Simulation summary

DFT-PBEsol gives CaZn$_2$Al$_2$ (P4/nmm) a lowest ω$_{opt}$(Γ) (< 0 if imaginary) of 70.62 1/cm, a basal-plane resistivity due to electron-phonon scattering at 300 K of 10.84 μΩ-cm, a phonon-limited electrical resistivity ρ$_c$ at 300 K of 12.13 μΩ-cm, a total EPC strength λ of 0.366 and a conduction-electron mean free path at 300 K of 10.76 nm.

Boltzmann equation in the hybrid HSE06, with Mg's mass set to 112.4 gives MgCN$_2$ (R-3m) (temperature: 300, grain: 20, mass of: Mg, mass: 112.4) a direction-averaged κ$_L$ (20 nm grains, 300 K, HSE06 phonon BTE, one element's mass modified) of 3.98 W m-1 K-1.

r2SCAN, with independent particles gives MgHg12 (Im-3) an imaginary part of the film's refractive index at 248 nm of 1.94 and an index of refraction of the film at 248 nm of 0.48.

DFT-r2SCAN predicts that Sr$_2$CuZn$_2$Sb$_3$ (P6$_3$/mmc) (2 GPa) has a cell parameter a of 4.475 Å, a c lattice constant of 23.87 Å, a calculated density of 5.895 g/cc, a ⟨d$_{NN}$⟩ of 2.810 Å, a shortest Zn–X distance (X in the first shell) of 2.683 Å and a longest Zn bond length in the first coordination shell of 2.761 Å.

DFT-r2SCAN gives NaSbS2 (C2/m) a cell parameter a of 12.71 Å, a b of 5.549 Å, a c lattice constant of 5.867 Å, a calculated density of 3.731 g/cc, a ⟨d$_{NN}$⟩ of 2.579 Å and a β angle of the conventional unit cell of 116.0 degrees. When NaSbS2 (β, NaCl type, high-temperature modification, Fm-3m) is measured, the density is 3.54 g/cm³ (directly measured, not X-ray density).

mTASK predicts that C$_{12}$H$_{10}$Cl$_2$HgN$_2$O$_4$ (P-1) (0.5 GPa) has a computed minimum vertical band gap of 3.287 eV.

r2SCAN+D4 predicts that RhBi3 (Pnma) has a calculated density of 11.17 g/cc, a formation energy with respect to competing phases of 49 meV per atom and a DOS(E$_F$) of 0.53 per eV per atom. When it is measured, the density is 11.34 g/cm³ (powder, 293 K, annealed at 250 C, immersion in CCl4).

r2SCAN+rVV10 gives the (10-14) surface of RbCeSe$_2$ (R-3m) (outermost layer Se, subsurface RbCe, from the bulk band edges) an E$_{vac}$ − E$_{CBM}$ of 2.4 eV.

DFT-r2SCAN gives Sr$_2$Au$_5$Ge (I4mm) a number of electrons in occupied 5d states per Au atom of 9.8, a band center ε_5d − E$_F$ of occupied Au states of -4.62 eV, a number of electrons in occupied 4s states per Ge atom of 1.6, a band center ε_4s − E$_F$ of occupied Ge states of -9.14 eV, a number of electrons in occupied 4p states per Ge atom of 3.3 and a band center ε_4p − E$_F$ of occupied Ge states of -3.69 eV.

r2SCAN+rVV10 with HSE06 band edges predicts that N on O's site in SnB2O3F2 (P31m) (remark: further charges may be stable) has a number of unpaired electrons per defect of charge 0 of 1 and a number of unpaired electrons per defect of charge -1 of 0.00.

DFT-r2SCAN gives Zn15In2O18 (Amm2) a volume per atom of 12 Å³ per atom.

r2SCAN+rVV10 predicts that Cd$_2$Pb$_2$Sb$_3$P (C2) has a computed band-gap energy of 0.0 eV.

DFT-r2SCAN gives Zr$_2$CuGe$_4$ (Cmcm) a V$_{zz}$(Cu) of 1.33 ×10²¹ V/m², a quadrupole asymmetry parameter for copper of 0.01, an absolute value of eQV_zz/h at the copper nucleus of 7.07 MHz and a highest-frequency Cu NQR line of 3.54 MHz.

r2SCAN+U gives CrSn2O5 (P-1) an elastic modulus c$_{44}$ of 64.6 GPa, an elastic modulus c$_{55}$ of 62.6 GPa, an elastic modulus c$_{66}$ of 61.8 GPa, an elastic modulus c$_{14}$ of 21.3 GPa, an elastic modulus c$_{15}$ of 25.9 GPa and an elastic modulus c$_{16}$ of -11.8 GPa.

DFT-r2SCAN predicts that Ca$_3$In$_2$Sn (Cmmm) (remark: doubtful) has a mean density of states in a window of roughly ±0.2 eV centred on E$_F$ of 0.295 states/eV per atom.

DFT-PBEsol gives W$_2$VSi$_6$ (Fmmm) an intrinsic resistivity at 300 K of 18 μΩ-cm.

DFT-PBEsol predicts that La$_2$NiZnC (P4/mmm) has a product of resistivity and electron mean free path in the ab plane of 18.04 10⁻¹⁶ Ω m², a product of resistivity and electron mean free path along the c direction of 8.056 10⁻¹⁶ Ω m², a Poisson's ratio (Voigt–Reuss–Hill average) of 0.313, a longitudinal sound velocity v$_l$ (polycrystalline) of 4.527 km s⁻¹, an aggregate shear-wave velocity V$_S$ of 2.362 km s⁻¹ and a Debye temperature from elastic constants of 288.1 K.

DFT-PBEsol predicts that Nb6VAl (Cmmm) has a mean density of states in a window of roughly ±0.2 eV centred on E$_F$ of 1.122 states/eV per atom, a G$_H$ of 48.14 GPa, an aggregate Young's modulus Y (VRH) of 132.3 GPa, a Poisson's ratio (Voigt–Reuss–Hill average) of 0.374, a longitudinal sound velocity v$_l$ (polycrystalline) of 5.503 km s⁻¹ and an aggregate shear-wave velocity V$_S$ of 2.471 km s⁻¹.

r2SCAN+rVV10 gives CaP$_3$NOF$_{18}$ (P1) a B$_0$ of 16 GPa.

DFT-r2SCAN predicts that rock-salt HfC (Fm-3m) has a mean density of states in a window of roughly ±0.4 eV centred on E$_F$ of 0.120 states/eV per atom.

DFT-r2SCAN predicts that BaIrIn$_6$ (P4/mmm) has an interband contribution to ε$_2$ at 0.5 eV of 60, an interband contribution to ε$_2$ at 0.75 eV of 48, an interband contribution to ε$_2$ at 1 eV of 30, an interband contribution to ε$_2$ at 1.25 eV of 25, an interband contribution to ε$_2$ at 1.5 eV of 18 and an interband contribution to ε$_2$ at 2 eV of 20.

DFT-r2SCAN gives Mn$_2$Pd$_5$Cu (I4/mmm) a shear modulus μ of 61.4 GPa, a tensile modulus of 163 GPa, a transverse contraction ratio of 0.33, a calculated density of 10.2 g/cc, a K of 161 GPa and a universal anisotropy index A^U of 1.3.

DFT-HSE06 gives the random-alloy phase of Ge$_{0.5}$Sn$_{0.5}$Se (Pnma) a computed band gap with SOC of 1.22 eV, a computed E$_g$ (direct) of 1.52 eV and a computed bandgap bowing coefficient b of 0.20 eV.

DFT-r2SCAN predicts that SrZnSi2 (Cmcm) has a Re ε$_r$ at 633 nm wavelength of 1.6 and an ε$_2$ at 633 nm of 14.